1. wurtzite GaN (space group P63mc), vacancy of Ga next to a vacancy of N: HSE (remark: a lower state of v_Ga–v_N(+2) may be missing) binding energy (positive if they attract) (v_Ga(+1) + v_N(+1) → v_Ga–v_N(+2)) 2.19 eV
2. L21 Fe<sub>2</sub>CrAl: r²SCAN (remark: metallic, and in good metals electrons carry most of the heat) bulk over shear modulus 1.60, longitudinal sound speed 6.07 km/s, transverse sound speed 3.54 km/s, mean sound speed 3.93 km/s, Debye temperature 510 K, minimum lattice thermal conductivity 1.4 W/(m K)
3. Bi<sub>6</sub>MgO<sub>8</sub>(SO<sub>4</sub>)<sub>2</sub> (space group C2, No. 5), Mg<sub>i</sub> defect: r²SCAN with HSE06 band edges (remark: further charges may be stable) transition level above valence band (+2/0) 2.96 eV, transition level below conduction band (+2/0) 1.35 eV
4. SrCd<sub>3</sub>O<sub>4</sub> (space group Cmmm, No. 65), gap: G0W0, wavelength: 589, thickness: 500: an independent-particle absorption spectrum (r²SCAN, shifted to G0W0's gap) calculated height of the onset of absorption above the band gap 0.81 eV, refractive index at 589 nm 2.32, birefringence at 589 nm 0.011
5. ZnGaCr<sub>4</sub>S<sub>8</sub> (space group F-43m, No. 216): r²SCAN with spin–orbit coupling orbital moments (spins along a, Cr) -0.019 μB
6. Nb<sub>2</sub>Cr<sub>3</sub>Mn (space group R-3m, No. 166): r²SCAN field gradient Vzz (Nb) -0.75 ×10²¹ V/m², field gradient's asymmetry (Nb) 0.04, quadrupole coupling size (Nb) 5.83 MHz, highest NQR line (Nb) 0.971 MHz, field gradient Vzz (Cr) -1.78 ×10²¹ V/m², field gradient's asymmetry (Cr) 0.89
7. LiV<sub>72</sub>Ge<sub>23</sub>N<sub>24</sub> (space group Fmm2, No. 42): r²SCAN (remark: the magnetic order is undecided) largest atomic moment 0.73 μB, magnetisation 0.01 T, size of the spin polarisation at Fermi level 2 %
8. La<sub>2</sub>CoCrO<sub>6</sub> (space group P2<sub>1</sub>/c, No. 14): r²SCAN+U rms displacement along one axis at 0 K (La) 0.032 Å, rms displacement along one axis at 0 K (Co) 0.033 Å, rms displacement along one axis at 0 K (Cr) 0.035 Å, rms displacement along one axis at 0 K (O) 0.056 Å
9. In2Te3 (space group I41md), F on Te's site, site 8b at 0 0.24 0.23, in the growth that favours it most: r²SCAN+rVV10 with HSE06 band edges formation energy with Fermi level in mid gap 1.16 eV
10. Sc<sub>4</sub>AgCu<sub>2</sub>Al (space group R-3m, No. 166), neutral Va<sub>Sc</sub> defect (8-fold site), 32-atom cell, from the pure elements: r²SCAN+SOC (remark: doubtful: it includes the strain energy of another functional's geometry) defect formation energy 2.23 eV
11. Ba2Pd4AgGa3 (space group P-4m2): r²SCAN energy of formation -0.62 eV/atom
12. Sr<sub>12</sub>Ca<sub>4</sub>BiAs<sub>3</sub>Te<sub>10</sub> (space group R3m, No. 160): HSE calculated band gap 1.62 eV
13. AlGaAs<sub>2</sub>(112) (P-4m2) [zincblende (110)] on a CoF<sub>2</sub>(100) (P4<sub>2</sub>/mnm) substrate: r²SCAN+rVV10 work of separation 1.04 J/m², shortest distance across 1.77 Å, interface dipole 0.315 eV
14. C<sub>2</sub>H<sub>7</sub>NS (space group Cc, No. 9), at 1.5 GPa: HSE06+BSE binding energy of the lowest direct exciton 1.026 eV, energy of the lowest bright exciton 4.262 eV, refractive index at 589 nm with excitons 1.879
15. orthorhombic Gd<sub>2</sub>TiO<sub>5</sub>: r²SCAN thermal expansion at 300 K (a) 8.1 ppm/K, thermal expansion at 300 K (b) 11.0 ppm/K, thermal expansion at 300 K (c) 3.1 ppm/K
16. Ac<sub>5</sub>Sn<sub>2</sub>O<sub>12</sub> (space group C2/m, No. 12): HSE sizes of the largest moments within atomic spheres (O) 0.18 μB